Simulation summary

compound	symmetry	method	boron electric field gradient (Vzz) [×10²¹ V/m²]	asymmetry parameter η of the B EFG tensor	unsigned quadrupole coupling constant (QCC) of B [MHz]	maximum boron nuclear quadrupole resonance (NQR) frequency [MHz]
La4BCl4	C2/m	r²SCAN+rVV10	0.19	0.59	0.187	0.099